DFT results

We ran PET-OMat, by thermodynamic integration on Sc2Ni3Be14 in R-3m and found that its melting temperature T_m calculated with a foundation potential is 1240 K, its heat of fusion by a universal potential is 232 kJ/mol and its relative volume change upon melting from a universal machine-learning interatomic potential is 1.4 %.

When Zr2Cu6P5 in R-3m is calculated with PET-MAD, by thermodynamic integration, the melting temperature T_m calculated with a foundation potential is 1515 K, the heat of fusion by a universal potential is 242 kJ/mol and the relative volume change upon melting from a universal machine-learning interatomic potential is 2.3 %.

We ran PET-MAD, by thermodynamic integration on Zr3Nb2Ge3B in P6_3/mcm and found that its melting temperature T_m calculated with a foundation potential is 2168 K, its heat of fusion by a universal potential is 384.3 kJ/mol and its relative volume change upon melting from a universal machine-learning interatomic potential is 9.3 %.

When ScPt2Al in P6_3/mmc is calculated with PET-MAD, by thermodynamic integration, the melting temperature T_m calculated with a foundation potential is 1267 K, the heat of fusion by a universal potential is 60.0 kJ/mol and the relative volume change upon melting from a universal machine-learning interatomic potential is 0.9 %.

We ran PET-MAD, by thermodynamic integration on RhZn2 in Cmcm and found that its melting temperature T_m calculated with a foundation potential is 1334 K, its heat of fusion by a universal potential is 52.2 kJ/mol and its relative volume change upon melting from a universal machine-learning interatomic potential is 6.5 %.